First-principles data

When CeRu2Si2 (space group I4/mmm) is calculated with r2SCAN, the volume of the unit cell is 171.5 Å³ and the number of formula units Z is 2. We ran HSE06 on Hf$_{2}$InTe$_{4}$ (space group P2/m, No. 10) and found that its volume of the unit cell is 237.4 Å³ and its number of formula units Z is 1.